Simulation summary

C18H14N4O2 in P-1 by r²SCAN+rVV10 → elastic stiffness C45 -2.3 GPa, elastic stiffness C46 -0.5 GPa, elastic stiffness C56 -0.3 GPa
HfIrGe in Pnma by DFT-r2SCAN → elastic stiffness C11 311 GPa, elastic stiffness C12 148 GPa, elastic stiffness C13 145 GPa, elastic stiffness C22 315 GPa, elastic stiffness C23 170 GPa, elastic stiffness C33 353 GPa
Sc₅SiTe₅ in C2/m by r²SCAN+rVV10 → elastic stiffness C44 30.6 GPa, elastic stiffness C55 47.8 GPa, elastic stiffness C66 30.0 GPa, elastic stiffness C15 -14.6 GPa, elastic stiffness C25 0.9 GPa, elastic stiffness C35 10.3 GPa
Sc₃Hf₂Al₃ in Immm by DFT-r2SCAN → elastic stiffness C44 8.6 GPa, elastic stiffness C55 80.7 GPa, elastic stiffness C66 84.0 GPa
Ag₂HgGeSeS₃ in Cm by DFT-r2SCAN → elastic stiffness C44 21.8 GPa, elastic stiffness C55 18.0 GPa, elastic stiffness C66 9.0 GPa, elastic stiffness C15 0.6 GPa, elastic stiffness C25 2.2 GPa, elastic stiffness C35 1.5 GPa
Na₅SiAs₃ in P2₁/c by DFT-r2SCAN → elastic stiffness C44 17.4 GPa, elastic stiffness C55 17.1 GPa, elastic stiffness C66 21.7 GPa, elastic stiffness C15 -2.4 GPa, elastic stiffness C25 0.9 GPa, elastic stiffness C35 7.8 GPa
Ni₃Ir₈ in C2/m by DFT-r2SCAN → elastic stiffness C44 210 GPa, elastic stiffness C55 159 GPa, elastic stiffness C66 211 GPa, elastic stiffness C15 -34.4 GPa, elastic stiffness C25 1.8 GPa, elastic stiffness C35 46.0 GPa
ScHfTa₂C₄ in P2/m by DFT-r2SCAN → elastic stiffness C11 555 GPa, elastic stiffness C12 126 GPa, elastic stiffness C13 134 GPa, elastic stiffness C22 556 GPa, elastic stiffness C23 134 GPa, elastic stiffness C33 536 GPa
C₄H₁₄CuK₂N₆O₈ in P2₁/c by r²SCAN+rVV10 → elastic stiffness C46 -3.3 GPa
Sc2FeSnSi in C2/m by DFT-r2SCAN → elastic stiffness C46 -3.5 GPa
La₂Rh₄Sn₃Bi in P-4m2 by DFT-r2SCAN → elastic stiffness C11 151 GPa, elastic stiffness C12 82.8 GPa, elastic stiffness C13 107 GPa, elastic stiffness C33 141 GPa, elastic stiffness C44 30.4 GPa, elastic stiffness C66 24.3 GPa
Cu₃RhF₉ in Cc by DFT-r2SCAN → elastic stiffness C46 -0.6 GPa
PbSeO₃ in P2₁/m by DFT-r2SCAN → elastic stiffness C46 11.1 GPa
SrLa₅In₃ in P-62m by DFT-r2SCAN → elastic stiffness C11 68.9 GPa, elastic stiffness C12 35.1 GPa, elastic stiffness C13 18.1 GPa, elastic stiffness C33 73.7 GPa, elastic stiffness C44 21.1 GPa
CaFe₂(SeO₃)₄ in P1 by r²SCAN+U → elastic stiffness C45 -3.4 GPa, elastic stiffness C46 -1.6 GPa, elastic stiffness C56 -6.5 GPa
BiAuS₂ in R-3m by r²SCAN+rVV10 → elastic stiffness C11 57.0 GPa, elastic stiffness C12 34.5 GPa, elastic stiffness C13 59.5 GPa, elastic stiffness C33 172 GPa, elastic stiffness C44 1.7 GPa, elastic stiffness C14 2.7 GPa
SrPdGa₂Ge in Cmcm by DFT-r2SCAN → elastic stiffness C11 108 GPa, elastic stiffness C12 62.2 GPa, elastic stiffness C13 58.2 GPa, elastic stiffness C22 125 GPa, elastic stiffness C23 43.7 GPa, elastic stiffness C33 117 GPa
NH₄Gd(C₂O₄)₂·H₂O in P2/c by r²SCAN+rVV10 → elastic stiffness C44 13.6 GPa, elastic stiffness C55 42.3 GPa, elastic stiffness C66 11.6 GPa, elastic stiffness C15 12.0 GPa, elastic stiffness C25 6.1 GPa, elastic stiffness C35 1.2 GPa
Ba₃AgSi₂O₈ in C2/m by DFT-r2SCAN (remark: elastically unstable) → elastic stiffness C11 154 GPa, elastic stiffness C12 57.4 GPa, elastic stiffness C13 52.1 GPa, elastic stiffness C22 129 GPa, elastic stiffness C23 42.6 GPa, elastic stiffness C33 187 GPa
Ca₃Ni₄Ge₂ in C2/m by DFT-r2SCAN → elastic stiffness C46 15.0 GPa
CaYRh2As2 in P-3m1 by DFT-r2SCAN → elastic stiffness C11 189 GPa, elastic stiffness C12 141 GPa, elastic stiffness C13 58.8 GPa, elastic stiffness C33 97.3 GPa, elastic stiffness C44 31.7 GPa, elastic stiffness C14 -2.1 GPa
RbVP₂S₇ in C2 by r²SCAN+rVV10 → elastic stiffness C46 -1.0 GPa
SrNiPdIn₅ in Imm2 by DFT-r2SCAN → elastic stiffness C44 32.4 GPa, elastic stiffness C55 30.5 GPa, elastic stiffness C66 40.4 GPa
ZnSnP₂O₇ in P-1 by DFT-r2SCAN → elastic stiffness C44 42.8 GPa, elastic stiffness C55 15.9 GPa, elastic stiffness C66 27.6 GPa, elastic stiffness C14 -3.4 GPa, elastic stiffness C15 -11.4 GPa, elastic stiffness C16 -6.3 GPa
TiNbVSn in F-43m by DFT-r2SCAN → elastic stiffness C11 185 GPa, elastic stiffness C12 110 GPa, elastic stiffness C44 82.2 GPa
C₄H₁₀CaN₈O₆ in P-1 by r²SCAN+rVV10 → elastic stiffness C24 -8.4 GPa, elastic stiffness C25 0.5 GPa, elastic stiffness C26 -23.8 GPa, elastic stiffness C34 -20.5 GPa, elastic stiffness C35 -7.6 GPa, elastic stiffness C36 -4.7 GPa
La₂Pd₄CuGa₃ in P-4m2 by DFT-r2SCAN → elastic stiffness C11 131 GPa, elastic stiffness C12 81.8 GPa, elastic stiffness C13 104 GPa, elastic stiffness C33 131 GPa, elastic stiffness C44 26.7 GPa, elastic stiffness C66 7.2 GPa
BaAu2O4 in I41/a by DFT-r2SCAN → elastic stiffness C16 15.7 GPa
Y2Ag3BiSe6 in C2/m by DFT-r2SCAN → elastic stiffness C46 9.1 GPa
Mg₂Rh₄GaSn in P4/mmm by DFT-r2SCAN → elastic stiffness C11 297 GPa, elastic stiffness C12 95.5 GPa, elastic stiffness C13 116 GPa, elastic stiffness C33 282 GPa, elastic stiffness C44 99.7 GPa, elastic stiffness C66 81.6 GPa
Bi₆TiV₂O₁₆ in C2 by DFT-r2SCAN → elastic stiffness C44 35.6 GPa, elastic stiffness C55 40.8 GPa, elastic stiffness C66 14.1 GPa, elastic stiffness C15 -12.5 GPa, elastic stiffness C25 -3.3 GPa, elastic stiffness C35 -7.7 GPa
Y₂Rh₂Pd in P4/mbm by DFT-r2SCAN (remark: elastically unstable) → elastic stiffness C11 134 GPa, elastic stiffness C12 141 GPa, elastic stiffness C13 90.6 GPa, elastic stiffness C33 155 GPa, elastic stiffness C44 36.6 GPa, elastic stiffness C66 34.5 GPa